crystal	symmetry	functional	remark	result
alpha-manganese(II) sulfide	-	r2SCAN	-	net moment per formula unit 0.00 μB
NiIr2O5	Pnnm	r²SCAN+U	the magnetic order is undecided	magnetic moment 0.00 μB/formula unit
indium silicide (InSi)	#218	r2SCAN	-	total magnetic moment per formula unit 0.00 μB
TiV3	P4/nmm	revTPSS	-	magnetic moment 0.00 μB/formula unit
lanthanum ruthenium antimonide (LaRu4Sb12)	#204	r2SCAN	-	total spin moment 0.00 μB per formula unit
K2RuOsO2Cl8	P-1	OFR2	another spin order may be lower	total spin moment 1.95 μB per formula unit
yttrium chromium indium nitride (Y6Cr2InN3)	#12	HSE06	not the ground state	magnetic moment per formula unit 8.18 μB
titanium mononitride	-	r2SCAN	-	total magnetic moment 0.00 μB per formula unit
SRO	#63	r2SCAN	-	net moment per formula unit 0.00 μB
LiCoCrO3	C2/m	r²SCAN+U	-	net magnetic moment 6.0 μB/formula unit
NbVO5	P-1	r2SCAN	-	total magnetic moment per formula unit 0.00 μB
tungsten manganese boride (W2MnB2)	#127	PBEsol	-	net magnetic moment 0.00 μB/formula unit
Mg2IrAg	P4/mmm	r2SCAN	-	total spin moment 0.00 μB per formula unit
Bi3Sb2Te2	#12	r²SCAN+rVV10	-	net magnetic moment per f.u. 0.00 Bohr magnetons
silver cobalt fluoride (AgCoF5)	#15	r²SCAN+rVV10	-	total magnetic moment 0.00 μB/formula unit
praseodymium rhodium silicide (PrRhSi)	#129	HSE06	other calculations of this phase find no net moment	total spin moment per formula unit 2.30 μB
K2V2O3F2	#12	PBE+U	-	net moment 0.00 μB/formula unit
magnesium zinc sulfide (MgZn3S4)	#156	r²SCANh	-	total spin moment 0.00 μB per formula unit
lithium iron cobalt oxide (Li4Fe3CoO8)	#12	r2SCAN	-	net magnetic moment per f.u. 14.99 Bohr magnetons
barium yttrium magnesium carbide (BaY2Mg2C3)	#139	r2SCAN	-	magnetic moment 0.00 μB/formula unit
RuOF3	C2	r2SCAN	-	magnetic moment 0.00 μB per formula unit
Fe2CoPd3Ni2 intermetallic	#38	PBEsol	another spin order may be lower	magnetic moment 9.99 μB/formula unit
NaUO3	Pm-3m	HSE06	another spin order may be lower	total magnetic moment 1.0 μB/formula unit
InAsS3	Cmc21	HSEsol	-	magnetic moment 0.00 μB per formula unit